DFT results

compound	space group	functional	result
BaLu2Zr	P-6m2	PET-OMat-S (machine-learned potential)	volume of the conventional unit cell (4 atoms) 128.4 Å³
CsLiSr2I6	R3	r2SCAN+rVV10	volume of the conventional unit cell (hexagonal axes) 1352 Å³; number of atoms in the cell 30; volume per atom 45.05 Å³
tungsten dioxide	I4/m	r2SCAN meta-GGA	cell volume V 905.8 Å³; number of atoms in the cell 72
Er2Mg3Ru	P4/mmm	r2SCAN+rVV10	conventional cell volume (6 atoms) 136.8 Å³
HfWTi2Si4	Pmm2	DFT (PBEsol)	cell volume (8 atoms) 121.5 Å³
CoZn5O6	P3m1	rigid-ion Morse (force field)	unit cell volume (Z = 1) 140.2 Å³
AgZr2	I4/mmm	PET-OMAD-S (machine-learned potential)	unit cell volume 123.3 Å³; number of atoms in the cell 6
zirconium diselenide	Fm-3m	DFT (PBE)	conventional cell volume (12 atoms) 286.8 Å³
Hf3AlN	Cmcm	DFT-LDA	unit cell volume 317.5 Å³; number of atoms in the cell 20
arsenic pentafluoride	P6_3/mmc	optB86b-vdW	conventional cell volume 178.3 Å³; number of atoms in the cell 12
MgZnAl4Se8	F-43m	DFT (PBE)	cell volume 1250 Å³; number of atoms in the cell 56
YGaAl2O6	R3	MACE-MPA-0 (machine-learned potential)	volume of the conventional unit cell (hexagonal axes, Z = 3) 309.6 Å³